DFT results

Y₂AsBr₂ (No. 166) / vdW-DF3-opt2 / cell volume V (hexagonal axes): 413.9 Å³ / number of formula units Z: 3